Calculated properties

[r2SCAN+rVV10] Cu1 Ge2 P3 (Cc): volume of the conventional unit cell (24 atoms) = 454.6 Å³, volume per atom = 18.94 Å³
[PBE] orthorhombic ZnGeN2: unit cell volume = 187.9 Å³, number of atoms in the cell = 16
[WC] zinc-blende CdSe (F-43m): cell volume (Z = 4) = 224.3 Å³, volume per atom = 28.04 Å³
[PBEsol] platinum lead silicide (Pt2PbSi2) (P63/mmc): conventional cell volume = 183.5 Å³, number of atoms in the cell = 10
[LDA] Br1 In2 Ni3 P1 (R3m): unit-cell volume (hexagonal axes) = 331.1 Å³, number of formula units Z = 3
[PBE] anatase TiO2 (I41/amd): unit cell volume = 140.4 Å³, number of formula units Z = 4
[r²SCAN] magnesium silicide (MgSi) (Cmcm): unit cell volume = 148.6 Å³, number of atoms in the cell = 8
[PET-OMat-S (machine-learned potential)] yttrium aluminum nitride (YAl2N3) (P-3m1): volume of the unit cell (6 atoms) = 62.88 Å³, volume per atom = 10.48 Å³
[r²SCAN] holmium silver fluoride (Ho3Ag2F11) (Pm): unit cell volume = 225.4 Å³, number of atoms in the cell = 16
[PET-OMAD-S (machine-learned potential)] Ge1 Se3 Sn2 (P-3m1): cell volume (Z = 1) = 147.4 Å³
[PBEsol] calcium zinc oxide (CaZn3O4) (Amm2): volume of the unit cell (16 atoms) = 217.7 Å³, volume per atom = 13.61 Å³
[r²SCAN] Ge3 Ir4 La2 Si1 (P-4m2): unit cell volume = 184.6 Å³, number of atoms in the cell = 10